Simulation summary

* InPO4·2H2O (space group P21/c), at 300 K: DFT-r2SCAN intragranular κ_lat along the a axis (grain size 100 nm) 1.8 W/m-K, lattice thermal conductivity along the c axis within a single 100 nm grain 1.8 W/m-K
* Tb3ReO7 (space group Amm2), at 300 K: DFT-r2SCAN intragranular κ_lat along the a axis (grain size 100 nm) 2.6 W/m-K, lattice contribution to the thermal conductivity along b within one grain of size 100 nm 2.1 W/m-K, lattice thermal conductivity along the c axis within a single 100 nm grain 2.2 W/m-K
* orthorhombic LiRaYS3 (space group Cmcm), 300 K: DFT-r2SCAN intragranular κ_lat along the a axis (grain size 100 nm) 2.8 W/m-K, lattice contribution to the thermal conductivity along b within one grain of size 100 nm 0.96 W/m-K, lattice thermal conductivity along the c axis within a single 100 nm grain 2.2 W/m-K
* Ca2Hf3S8 (space group C2/m), at 600 K: DFT-r2SCAN intragranular κ_lat along the a axis (grain size 100 nm) 1.1 W/m-K, lattice contribution to the thermal conductivity along b within one grain of size 100 nm 1.3 W/m-K, lattice thermal conductivity along the c axis within a single 100 nm grain 1.5 W/m-K
* rhombohedral Sr4NiO6 (space group R-3c), 300 K: r2SCAN+U intragranular κ_lat along the a axis (grain size 100 nm) 2.9 W/m-K, lattice contribution to the thermal conductivity along b within one grain of size 100 nm 2.9 W/m-K, lattice thermal conductivity along the c axis within a single 100 nm grain 3.7 W/m-K
* monoclinic Cd2Sn2SbP3 (space group C2), 600 K: r2SCAN+rVV10 intragranular κ_lat along the a axis (grain size 100 nm) 1.9 W/m-K, lattice contribution to the thermal conductivity along b within one grain of size 100 nm 1.8 W/m-K, lattice thermal conductivity along the c axis within a single 100 nm grain 2.0 W/m-K
* rhombohedral Zn2InCr3S8 (space group R-3m), 300 K: DFT-r2SCAN intragranular κ_lat along the a axis (grain size 100 nm) 5.1 W/m-K, lattice contribution to the thermal conductivity along b within one grain of size 100 nm 5.1 W/m-K, lattice thermal conductivity along the c axis within a single 100 nm grain 4.1 W/m-K
* Nd3Si2S8I (space group C2/c), at 300 K: DFT-r2SCAN intragranular κ_lat along the a axis (grain size 100 nm) 0.72 W/m-K, lattice contribution to the thermal conductivity along b within one grain of size 100 nm 0.79 W/m-K, lattice thermal conductivity along the c axis within a single 100 nm grain 0.89 W/m-K
* Mg4B2S6O25 (space group P-3), at 600 K: DFT-r2SCAN intragranular κ_lat along the a axis (grain size 100 nm) 2.0 W/m-K, lattice contribution to the thermal conductivity along b within one grain of size 100 nm 2.0 W/m-K
* monoclinic BaSn2S3 (space group P21/m), 300 K: r2SCAN+rVV10 intragranular κ_lat along the a axis (grain size 100 nm) 0.75 W/m-K, lattice contribution to the thermal conductivity along b within one grain of size 100 nm 0.75 W/m-K, lattice thermal conductivity along the c axis within a single 100 nm grain 0.68 W/m-K
* orthorhombic SrIn2Se4 (space group Cccm), 600 K: r2SCAN+rVV10 intragranular κ_lat along the a axis (grain size 100 nm) 1.1 W/m-K, lattice contribution to the thermal conductivity along b within one grain of size 100 nm 0.60 W/m-K, lattice thermal conductivity along the c axis within a single 100 nm grain 0.62 W/m-K
* Li3BS3 (space group Pnma), at 600 K: DFT-r2SCAN intragranular κ_lat along the a axis (grain size 100 nm) 1.4 W/m-K, lattice contribution to the thermal conductivity along b within one grain of size 100 nm 1.2 W/m-K, lattice thermal conductivity along the c axis within a single 100 nm grain 1.3 W/m-K
* monoclinic FeTh2S5 (space group C2/c), 300 K: DFT-r2SCAN intragranular κ_lat along the a axis (grain size 100 nm) 1.5 W/m-K, lattice contribution to the thermal conductivity along b within one grain of size 100 nm 1.2 W/m-K, lattice thermal conductivity along the c axis within a single 100 nm grain 1.6 W/m-K
* trigonal ZnMnF6 (space group P-31c), 600 K: r2SCAN+U intragranular κ_lat along the a axis (grain size 100 nm) 2.0 W/m-K, lattice contribution to the thermal conductivity along b within one grain of size 100 nm 2.0 W/m-K, lattice thermal conductivity along the c axis within a single 100 nm grain 2.7 W/m-K
* tetragonal DyBi2O4I (space group P4/mmm), 300 K: DFT-r2SCAN intragranular κ_lat along the a axis (grain size 100 nm) 5.9 W/m-K, lattice contribution to the thermal conductivity along b within one grain of size 100 nm 5.9 W/m-K, lattice thermal conductivity along the c axis within a single 100 nm grain 0.79 W/m-K
* orthorhombic Fe2ZrO5 (space group Cmcm), 600 K: r2SCAN+U intragranular κ_lat along the a axis (grain size 100 nm) 2.6 W/m-K, lattice contribution to the thermal conductivity along b within one grain of size 100 nm 2.3 W/m-K, lattice thermal conductivity along the c axis within a single 100 nm grain 2.9 W/m-K